{"compound": "hexagonal Nb2Co3Ga", "space_group": "No. 194", "method": "r2SCAN", "Drude plasma frequency [eV]": 2.83, "rms band velocity at the Fermi level [×10⁵ m/s]": 2.45, "product of resistivity and mean free path [×10⁻¹⁶ Ω m²]": 16.8, "ω_p,min [eV]": 2.35, "maximum plasma frequency [eV]": 3.60, "ρ_0λ along the best axis [×10⁻¹⁶ Ω m²]": 11.1}
{"compound": "monoclinic Co5IrTe12", "space_group": "No. 12", "method": "r2SCAN+rVV10", "Drude plasma frequency [eV]": 3.59, "rms band velocity at the Fermi level [×10⁵ m/s]": 5.09, "product of resistivity and mean free path [×10⁻¹⁶ Ω m²]": 20.5, "ω_p,min [eV]": 1.74, "maximum plasma frequency [eV]": 4.23, "ρ_0λ along the best axis [×10⁻¹⁶ Ω m²]": 14.6}
{"compound": "tetragonal LaRhCN", "space_group": "No. 129", "method": "r2SCAN", "Drude plasma frequency [eV]": 4.32, "rms band velocity at the Fermi level [×10⁵ m/s]": 5.67, "product of resistivity and mean free path [×10⁻¹⁶ Ω m²]": 15.6, "ω_p,min [eV]": 4.26, "maximum plasma frequency [eV]": 4.34, "ρ_0λ along the best axis [×10⁻¹⁶ Ω m²]": 15.3}
{"compound": "monoclinic Zr4CoBi", "space_group": "No. 11", "method": "r2SCAN", "Drude plasma frequency [eV]": 1.78, "rms band velocity at the Fermi level [×10⁵ m/s]": 1.77, "product of resistivity and mean free path [×10⁻¹⁶ Ω m²]": 31.0, "ω_p,min [eV]": 1.41, "maximum plasma frequency [eV]": 2.17, "ρ_0λ along the best axis [×10⁻¹⁶ Ω m²]": 23.8}
{"compound": "orthorhombic Zr2PdGa", "space_group": "No. 38", "method": "r2SCAN", "Drude plasma frequency [eV]": 3.59, "rms band velocity at the Fermi level [×10⁵ m/s]": 3.34, "product of resistivity and mean free path [×10⁻¹⁶ Ω m²]": 13.8, "ω_p,min [eV]": 2.85, "maximum plasma frequency [eV]": 4.17, "ρ_0λ along the best axis [×10⁻¹⁶ Ω m²]": 11.1}
{"compound": "orthorhombic ErPdSi", "space_group": "No. 59", "method": "r2SCAN", "Drude plasma frequency [eV]": 3.22, "rms band velocity at the Fermi level [×10⁵ m/s]": 5.02, "product of resistivity and mean free path [×10⁻¹⁶ Ω m²]": 25.1, "ω_p,min [eV]": 2.63, "maximum plasma frequency [eV]": 3.99, "ρ_0λ along the best axis [×10⁻¹⁶ Ω m²]": 17.0}
{"compound": "orthorhombic CaZn", "space_group": "No. 63", "method": "r2SCAN", "Drude plasma frequency [eV]": 5.09, "rms band velocity at the Fermi level [×10⁵ m/s]": 5.85, "product of resistivity and mean free path [×10⁻¹⁶ Ω m²]": 12.1, "ω_p,min [eV]": 3.75, "maximum plasma frequency [eV]": 6.22, "ρ_0λ along the best axis [×10⁻¹⁶ Ω m²]": 8.21}
{"compound": "Cs3Tl2MgBr9", "space_group": "P-3m1", "method": "r2SCAN+rVV10", "Drude plasma frequency [eV]": 0.47, "rms band velocity at the Fermi level [×10⁵ m/s]": 3.20, "product of resistivity and mean free path [×10⁻¹⁶ Ω m²]": 755, "ω_p,min [eV]": 0.18, "maximum plasma frequency [eV]": 0.55, "ρ_0λ along the best axis [×10⁻¹⁶ Ω m²]": 538}
{"compound": "orthorhombic TiAgIn", "space_group": "No. 63", "method": "r2SCAN", "Drude plasma frequency [eV]": 2.89, "rms band velocity at the Fermi level [×10⁵ m/s]": 3.79, "product of resistivity and mean free path [×10⁻¹⁶ Ω m²]": 24.2, "ω_p,min [eV]": 2.18, "maximum plasma frequency [eV]": 3.49, "ρ_0λ along the best axis [×10⁻¹⁶ Ω m²]": 17.1}
{"compound": "cubic ThBe13", "space_group": "No. 226", "method": "r2SCAN", "Drude plasma frequency [eV]": 4.41, "rms band velocity at the Fermi level [×10⁵ m/s]": 6.60, "product of resistivity and mean free path [×10⁻¹⁶ Ω m²]": 17.4}
{"compound": "La2NiSi2", "space_group": "C2/m", "method": "r2SCAN", "Drude plasma frequency [eV]": 1.56, "rms band velocity at the Fermi level [×10⁵ m/s]": 2.28, "product of resistivity and mean free path [×10⁻¹⁶ Ω m²]": 50.9, "ω_p,min [eV]": 1.23, "maximum plasma frequency [eV]": 1.71, "ρ_0λ along the best axis [×10⁻¹⁶ Ω m²]": 42.4}
{"compound": "Y4AlSe2", "space_group": "Cmcm", "method": "r2SCAN+rVV10", "Drude plasma frequency [eV]": 2.15, "rms band velocity at the Fermi level [×10⁵ m/s]": 2.70, "product of resistivity and mean free path [×10⁻¹⁶ Ω m²]": 30.9, "ω_p,min [eV]": 1.59, "maximum plasma frequency [eV]": 2.57, "ρ_0λ along the best axis [×10⁻¹⁶ Ω m²]": 22.6}